compound; space group; system; functional; remark; result
AgGeSbO5; C2/c; Ge vacancy, in the growth that favours it most; r2SCAN with HSE06 band edges; -; formation energy with Fermi level at valence band top (charge -4) 12.23 eV
MgHg3Se4; P-43m, cubic; selenium vacancy defect, in the growth environment that most promotes this defect; r2SCAN+rVV10 with HSE06 band edges; further charges may be stable; "formation energy with Fermi level at valence band top (charge +2) 0.01 eV; formation energy with Fermi level at valence band top (charge 0) 1.34 eV"
chalcopyrite-type ZnSiP2; -; phosphorus vacancy defect, in the growth environment that most promotes this defect; r2SCAN with HSE06 band edges; -; "formation energy with Fermi level at valence band top (charge +3) 1.76 eV; formation energy with Fermi level at valence band top (charge +2) 1.67 eV; formation energy with Fermi level at valence band top (charge +1) 1.56 eV; formation energy with Fermi level at valence band top (charge 0) 2.52 eV; formation energy with Fermi level at valence band top (charge -1) 3.80 eV; formation energy with Fermi level at valence band top (charge -2) 5.91 eV"
Ag2TeO3; P21/c, monoclinic; antisite silver on the tellurium sublattice, at the chemical potentials of the host's decomposition phases; r2SCAN with HSE06 band edges; -; "formation energy with Fermi level at valence band top (charge -2) 5.70 eV; formation energy with Fermi level at valence band top (charge -3) 7.51 eV; formation energy with Fermi level at valence band top (charge -4) 10.73 eV"
Li5TlO4; P42/nmc, tetragonal; oxygen vacancy defect, Wyckoff position 8g (0.25, 0.64, 0.02), chemical potential limit giving the lowest defect formation energy; r2SCAN with HSE06 band edges; further charges may be stable; "formation energy with Fermi level at valence band top (charge +2) -1.98 eV; formation energy with Fermi level at valence band top (charge +1) -0.72 eV; formation energy with Fermi level at valence band top (charge 0) 0.93 eV"
BaAg2SnSeS3; P1, triclinic; substitutional nitrogen impurity at the selenium site, in the growth environment that most promotes this defect; r2SCAN+rVV10 with HSE06 band edges; -; "formation energy with Fermi level at valence band top (charge 0) 3.58 eV; formation energy with Fermi level at valence band top (charge -1) 3.63 eV"
Ba2Ge2Te5; Pna21, orthorhombic; barium vacancy defect, 4a site (0.18, 0.06, 0.48), most favorable growth conditions for the defect; r2SCAN+rVV10 with HSE06 band edges; further charges may be stable; "formation energy with Fermi level at valence band top (charge -1) 1.79 eV; formation energy with Fermi level at valence band top (charge -2) 2.42 eV"
LaSb5O12; R-3m, rhombohedral; hydrogen interstitial, in the growth environment that most promotes this defect; r2SCAN with HSE06 band edges; -; "formation energy with Fermi level at valence band top (charge +1) -1.93 eV; formation energy with Fermi level at valence band top (charge -1) 5.61 eV"